First-principles data

A H_i center in AgInS2 (R-3m) (under the most favorable growth conditions for the defect) was studied in r2SCAN with HSE06 band edges, where its formation energy with the Fermi level at midgap equals 1.07 eV.